According to PET-OMat-S (machine-learned potential), Hf2 N4 W1 Zr1 [#10] has a unit cell volume of 91.09 Å³ and a number of formula units Z of 1. At the r2SCAN meta-GGA level, ordered W0.25Mo0.75N [#187] shows a volume of the conventional unit cell of 160.2 Å³ and a number of atoms in the cell of 16. According to PET-MAD-S 1.6+D3(BJ) (machine-learned potential), antifluorite Na2S [#225] has a volume of the unit cell of 267.9 Å³ and a number of formula units Z of 4. At the r2SCAN meta-GGA level, Cs2 S1 Se3 Sr1 Zn2 [#8] shows a cell volume V of 552.3 Å³ and a number of formula units Z of 2. According to optB88-vdW, Ge3 Si1 Sn4 [#160] has a unit cell volume (hexagonal axes) of 714.2 Å³ and a number of formula units Z of 3. At the CHGNet 0.3.0 (machine-learned potential) level, 3R-AgNiO2 shows a cell volume V (hexagonal axes, 12 atoms) of 144.6 Å³. According to r2SCAN meta-GGA, Ag1 Au1 I4 Zn1 [#82] has a unit cell volume (14 atoms) of 506.7 Å³. According to PET-MAD-S 1.6 (machine-learned potential), Al2 As5 Ga2 In1 [#160] has a cell volume V (hexagonal axes) of 718.4 Å³ and a number of formula units Z of 3. According to PET-OMat-S (machine-learned potential), CsHf2P2 [I4/mmm] has a unit cell volume (Z = 2) of 306.5 Å³ and a volume per atom of 30.65 Å³. According to SevenNet-0 (machine-learned potential), Ba1 Na1 O6 Ta2 [#123] has a volume of the unit cell of 134.2 Å³ and a number of formula units Z of 1. According to PET-OMAD-S (machine-learned potential), Br6 Cd1 Sn1 [#148] has a volume of the conventional unit cell (hexagonal axes) of 698.1 Å³ and a number of formula units Z of 3. According to r2SCAN meta-GGA, Ti2CF2 MXene has a unit cell volume of 57.40 Å³, a number of formula units Z of 1 and a volume per atom of 11.48 Å³. According to PET-OMat-S (machine-learned potential), Ga5As2Sb3 [Imm2] has a cell volume of 548.3 Å³ and a number of formula units Z of 2. According to BEEF-vdW, GaAl3N3P [P3m1] has a unit-cell volume (Z = 1) of 111.2 Å³. According to HSE06 hybrid DFT, Al1 Co1 Ir1 Zr1 [#216] has a volume of the conventional unit cell (16 atoms) of 243.2 Å³. At the r2SCAN meta-GGA level, SrGeS3 [Pm-3m] shows a unit-cell volume of 109.4 Å³ and a number of atoms in the cell of 5. According to r2SCAN meta-GGA, Be2 Zr1 [#194] has a unit cell volume of 81.84 Å³, a number of formula units Z of 2 and a volume per atom of 13.64 Å³. According to r2SCAN+rVV10, HgAl2Te4 [P-42m] has a unit cell volume (Z = 1) of 224.8 Å³. At the PET-OMAD-S (machine-learned potential) level, MgCd2C3N6 [C2/m] shows a cell volume (24 atoms) of 294.5 Å³. At the r2SCAN meta-GGA level, Ba1 F6 Sn1 [#148] shows a unit cell volume (hexagonal axes) of 350.6 Å³, a number of formula units Z of 3 and a volume per atom of 14.61 Å³. At the HSE06 hybrid DFT level, HfZr2TiN4 [Cmmm] shows a volume of the conventional unit cell of 179.6 Å³ and a number of formula units Z of 2. According to r2SCAN meta-GGA, O9 Rh1 Sr3 Ti2 [#123] has a cell volume V of 179.7 Å³, a number of atoms in the cell of 15 and a volume per atom of 11.98 Å³. At the DFT (PBEsol) level, ordered Ti0.5Zr0.5N [#12] shows a cell volume of 254.4 Å³, a number of atoms in the cell of 24 and a volume per atom of 10.60 Å³. According to r2SCAN meta-GGA, As1 Be1 P1 Sn1 [#24] has a unit-cell volume of 336.3 Å³ and a number of atoms in the cell of 16. At the r2SCAN+D3(BJ)-ATM level, C10H2CuF12O4 [#2] shows a unit-cell volume (29 atoms) of 339.3 Å³. At the r2SCAN+rVV10 level, Ba1 Hg1 S2 [#140] shows a cell volume (Z = 4) of 450.9 Å³. At the PET-OMAD-S (machine-learned potential) level, Mo2 Nb1 W5 [#139] shows a unit-cell volume of 252.9 Å³ and a number of atoms in the cell of 16. At the DFT (PBEsol) level, Lu4O4HF3 [Pm] shows a unit cell volume of 145.6 Å³, a number of atoms in the cell of 12 and a volume per atom of 12.13 Å³. At the r2SCAN meta-GGA level, FeCo3 [Pm-3m] shows a volume of the unit cell of 44.24 Å³ and a number of atoms in the cell of 4. At the DFT (PBE) level, B1 K3 P2 [#167] shows a conventional cell volume (hexagonal axes, Z = 6) of 1128 Å³. At the PET-OMat-S (machine-learned potential) level, ScAgCu4 [F-43m] shows a cell volume V of 340.6 Å³ and a number of atoms in the cell of 24. According to r2SCAN meta-GGA, NaRa4CuO4(CO3)2 [I-42m] has a unit cell volume of 558.4 Å³ and a number of atoms in the cell of 36.